Computed values

Calculations on Lu7Nb8CrC16 (space group P-1, no. 2) with PBEsol yield a magnetization M of 0.00 μB/atom.

Calculations on Ba2Fe2Zn2GeAs3 (space group Pm, no. 6) with r2SCAN yield a magnetization M of 0.00 μB/atom.

Calculations on NiTiSiO5 (space group P21/c) with r2SCAN+U yield a magnetization M of 0.00 μB/atom.

With r2SCAN+rVV10, we obtain for RuPoBr6 (space group Cm, no. 8) (remark: the magnetic order is undecided) a magnetization M of 0.12 μB/atom.